Simulation summary

Within r2SCAN, Ga2ReGe in P42nm, #102 is found to have a unit-cell volume (16 atoms) of 291.4 Å³. Within PBE, rhombohedral elemental bismuth is found to have a unit-cell volume (hexagonal axes, 6 atoms) of 220.7 Å³. Within r²SCAN+rVV10, Zn5ClO31N9 in P1, #1 is found to have a unit-cell volume (46 atoms) of 539.1 Å³ and a volume per atom of 11.72 Å³. tolovkite (IrSbS) in P213, #198 was studied in HSE06, where its unit-cell volume equals 220.0 Å³ and its number of atoms in the cell equals 12. KHSO3 in P-1, #2 was studied in r2SCAN, where its unit-cell volume (12 atoms) equals 161.3 Å³. Cu (copper) in Fm-3m, #225 was studied in LAK, where its unit-cell volume equals 49.04 Å³ and its number of atoms in the cell equals 4. Within r2SCAN, Ac2PtN2 in I4/mmm is found to have a unit-cell volume of 196.6 Å³, a number of atoms in the cell of 10 and a volume per atom of 19.66 Å³. CsNaGe2Br6 in Pm was studied in PBEsol, where its unit-cell volume equals 333.5 Å³, its number of formula units Z equals 1 and its volume per atom equals 33.35 Å³.